First-principles data

Formula, Symmetry, System, Method, Result
tetragonal Al₃CuAs₂Se₂, P4̄m2, Vac_{Se}, DD-RSH-CAM, transition level above valence band (+2/0) 0.93 eV; transition level below conduction band (+2/0) 1.51 eV; transition level above valence band (0/-1) 1.40 eV; transition level below conduction band (0/-1) 1.04 eV; transition level above valence band (-1/-2) 1.90 eV; transition level below conduction band (-1/-2) 0.53 eV
BiInSe3, R3m, "N on Se's site, site 3a at 0 0 0.39", r²SCAN+rVV10 with HSE06 band edges, transition level above valence band (0/-1) 0.01 eV; transition level below conduction band (0/-1) 1.21 eV